formula & method & remark & κ$_{min}$ (Cahill-Pohl, 300 K) [W/(m·K)] & κ$_{min}$ (Cahill-Pohl, high-T limit) [W/(m·K)] & P-wave velocity V$_{P}$ [km s⁻¹] & transverse elastic wave velocity [km s⁻¹] \\
\hline
a-Hf$_{0.9}$Zr$_{0.1}$O$_{2}$ & r2SCAN+rVV10 & a learned potential made the glass & 0.93 & 1.0 & 4.80 & 2.50 \\
a-Si$_{0.91}$Sr$_{0.09}$O$_{x}$N$_{y}$ (N/(N+O) = 0.6) & r2SCAN+rVV10 & a learned potential made the glass & 1.3 & 1.7 & 7.78 & 4.46 \\
a-Al$_{0.5}$Si$_{0.5}$O$_{x}$N$_{y}$ (N/(N+O) = 0.06) & r2SCAN+rVV10 & a learned potential made the glass & 1.3 & 1.6 & 6.96 & 4.00 \\
a-Y$_{0.63}$Sc$_{0.21}$Zr$_{0.09}$Hf$_{0.07}$O$_{1.58}$ & r2SCAN+rVV10 & a learned potential made the glass & 0.99 & 1.1 & 5.71 & 2.97 \\
amorphous Sb53Te28S19 & r2SCAN+rVV10 & a learned potential made the glass; its conductivities tend to be high & 0.26 & 0.27 & 2.34 & 1.27 \\
a-Si$_{0.65}$La$_{0.35}$O$_{x}$N$_{y}$ (N/(N+O) = 0.55) & r2SCAN+rVV10 & a learned potential made the glass & 1.0 & 1.2 & 5.93 & 3.13 \\
a-In$_{0.64}$Ga$_{0.36}$O$_{1.5}$ & r2SCAN+rVV10 & a learned potential made the glass & 0.95 & 1.1 & 5.16 & 2.64 \\
a-B–N–H (57 at.% B, 31 at.% N and 12 at.% H, density 2.640 g/cm³) & r2SCAN+rVV10 & a learned potential made the glass & 1.9 & 4.5 & 13.0 & 7.91 \\
a-As$_{27}$S$_{27}$Se$_{17}$Te$_{29}$ & r2SCAN+rVV10 & a learned potential made the glass; its conductivities tend to be high & 0.26 & 0.27 & 2.21 & 1.21 \\
amorphous Ta65La35 oxide & r2SCAN+rVV10 & a learned potential made the glass & 0.70 & 0.74 & 3.91 & 2.04 \\
amorphous Zr72Ta21Lu7 oxide & r2SCAN+rVV10 & a learned potential made the glass & 0.97 & 1.1 & 5.22 & 2.76 \\
amorphous C79B12H9 at 2.801 g/cm³ & r2SCAN+rVV10 & a learned potential made the glass; the glass is under strong stress & 1.9 & 5.1 & 14.5 & 8.77 \\
a-As$_{12}$Ge$_{31}$Se$_{10}$Te$_{47}$ & r2SCAN+rVV10 & a learned potential made the glass; its conductivities tend to be high & 0.27 & 0.27 & 2.37 & 1.30 \\
a-Ti$_{0.79}$Pb$_{0.21}$O$_{1.79}$ & r2SCAN+rVV10 & a learned potential made the glass & 0.94 & 1.1 & 5.09 & 2.62 \\